monoclinic SrCa(O2)2 in C2/m, gap: HSE06, wavelength: 589, thickness: 500 by r2SCAN with independent particles and HSE06's gap, at 589 nm -> refractive index n at 589 nm (below the direct band gap) 1.79, birefringence at 589 nm (if below the direct band gap) 0.185